compound; symmetry; method; remark; result
Ni2Co3Fe2; I4mm; MEAM (force field); -; unit-cell volume (Z = 2) 157.6 Å³
InCuCdMgSe4; Cm; HSE12s; -; "conventional cell volume 421.3 Å³; number of atoms in the cell 16"
InYN2; C2/m; r²SCAN; -; "volume of the conventional unit cell (Z = 6) 328.8 Å³; volume per atom 13.70 Å³"
Ni2Ba; P21/m; r²SCAN; -; "unit cell volume (6 atoms) 170.2 Å³; volume per atom 28.36 Å³"
WTa2; I4/mmm; PET-OMAD-S (machine-learned potential); -; "unit cell volume 101.8 Å³; number of atoms in the cell 6"
Pb2Ge2STe3; R3m; SevenNet-0 (machine-learned potential); -; "unit cell volume (hexagonal axes) 719.4 Å³; number of formula units Z 3"
NaCsGeAs2; Ima2; LDA; -; "unit-cell volume 640.1 Å³; number of formula units Z 4"
Pd2Nb; I4/mmm; r²SCAN; -; volume of the unit cell (6 atoms) 95.41 Å³
K2S; Fm-3m; LDA; -; "unit cell volume 368.1 Å³; number of atoms in the cell 12"
Pd3Mo; P63/mmc; PET-OMAD-S (machine-learned potential); -; "cell volume V (8 atoms) 116.6 Å³; volume per atom 14.57 Å³"
4H-SnS2; P63mc; PET-OMAD-S+D3(BJ) (machine-learned potential); doubtful: it relaxed to a cell whose proportions differ from the given one's by over 8%; unit-cell volume (Z = 2) 126.6 Å³
Cu2HfP2; P-3m1; r²SCAN; -; "cell volume (5 atoms) 76.00 Å³; volume per atom 15.20 Å³"
CdMg3O4; P3m1; PET-OMat-S (machine-learned potential); -; "cell volume 106.9 Å³; number of formula units Z 1"
Cd2Ba; Fd-3m; PBEsol+D3(BJ); -; unit cell volume (Z = 8) 652.5 Å³
ordered GeS1.25Se0.75; Pm; r2SCAN+D3(BJ)-ATM+SOC; -; "unit-cell volume (12 atoms) 254.3 Å³; volume per atom 21.19 Å³"
ScLiSeTe; R3m; PBEsol; -; conventional cell volume (hexagonal axes, Z = 3) 340.3 Å³
NiBa4; Pm-3m; MS-B86bl; -; volume of the unit cell (Z = 1) 261.2 Å³
ordered Ga0.5Al1.5O3; P-1; HSE06; -; "cell volume V 191.8 Å³; number of atoms in the cell 20; volume per atom 9.590 Å³"
TaNaS3; Amm2; LDA; -; "unit cell volume 212.1 Å³; number of formula units Z 2"
SnGe; Fm-3m; PET-MAD-S 1.6 (machine-learned potential); -; "volume of the conventional unit cell 191.5 Å³; number of formula units Z 4"
HfGeTe4; Cmc21; PBE+D3(BJ); -; "unit cell volume (Z = 4) 672.0 Å³; volume per atom 28.00 Å³"
Zr4O2SbS; P-6m2; TM; -; "cell volume V 127.9 Å³; number of atoms in the cell 8"
GaAl5N6; P31m; SevenNet-l3i5+D3(BJ) (machine-learned potential); -; "unit cell volume 127.0 Å³; number of atoms in the cell 12"
FeV15; Cmmm; PET-OMat-S (machine-learned potential); -; unit cell volume (32 atoms) 421.5 Å³